Sc4CuAg3 (P4/mmm, #123) was studied in r2SCAN, where its real part of the dielectric constant at a wavelength of 633 nm equals -2.4 and its optical dielectric constant (imaginary part, 633 nm) equals 6.6. LaZn5 (Cmmm) was studied in r2SCAN, where its real part of the dielectric constant at a wavelength of 633 nm equals -17 and its optical dielectric constant (imaginary part, 633 nm) equals 27. Within r2SCAN, SrPt3Ge (P4/nmm) is found to have a real part of the dielectric constant at a wavelength of 633 nm of -4.4 and an optical dielectric constant (imaginary part, 633 nm) of 27. Pd3Cu2Au4 (C2/m, #12) was studied in r2SCAN, where its real part of the dielectric constant at a wavelength of 633 nm equals -8.1 and its optical dielectric constant (imaginary part, 633 nm) equals 16. Within r2SCAN, RhPt2Zn (P4/mmm) is found to have a real part of the dielectric constant at a wavelength of 633 nm of -19 and an optical dielectric constant (imaginary part, 633 nm) of 19. Y6GeTe3S2 (C2/m, #12) was studied in r2SCAN+rVV10, where its real part of the dielectric constant at a wavelength of 633 nm equals 2.7 and its optical dielectric constant (imaginary part, 633 nm) equals 8.4. Within r2SCAN, TiMnRuIr (F-43m, #216) is found to have a real part of the dielectric constant at a wavelength of 633 nm of 15 and an optical dielectric constant (imaginary part, 633 nm) of 29. Y12MgCu6 (Im-3, #204) was studied in r2SCAN, where its real part of the dielectric constant at a wavelength of 633 nm equals -4.3 and its optical dielectric constant (imaginary part, 633 nm) equals 16. Within r2SCAN, CaIrGa6 (P4/mmm) is found to have a real part of the dielectric constant at a wavelength of 633 nm of -3.7 and an optical dielectric constant (imaginary part, 633 nm) of 17. Within r2SCAN, Zr3Pd2PtAl3 (P-62m, #189) is found to have a real part of the dielectric constant at a wavelength of 633 nm of 0.51 and an optical dielectric constant (imaginary part, 633 nm) of 26. BaAgGe2 (Cmcm, #63) was studied in r2SCAN, where its real part of the dielectric constant at a wavelength of 633 nm equals 0.60 and its optical dielectric constant (imaginary part, 633 nm) equals 9.5. Within r2SCAN+rVV10, LaAuSb2 (I4/mmm) is found to have a real part of the dielectric constant at a wavelength of 633 nm of 10 and an optical dielectric constant (imaginary part, 633 nm) of 25. Within r2SCAN, MgSi (P2_1/m, #11) is found to have a real part of the dielectric constant at a wavelength of 633 nm of 8.4 and an optical dielectric constant (imaginary part, 633 nm) of 20. Mg5CuAu6 (Immm) was studied in r2SCAN, where its real part of the dielectric constant at a wavelength of 633 nm equals -26 and its optical dielectric constant (imaginary part, 633 nm) equals 16. Ac2SI2 (R-3m, #166) was studied in r2SCAN+rVV10, where its real part of the dielectric constant at a wavelength of 633 nm equals 4.4 and its optical dielectric constant (imaginary part, 633 nm) equals 3.0. Within r2SCAN, Y2Zn2Ge3 (Cmcm, #63) is found to have a real part of the dielectric constant at a wavelength of 633 nm of 4.7 and an optical dielectric constant (imaginary part, 633 nm) of 19.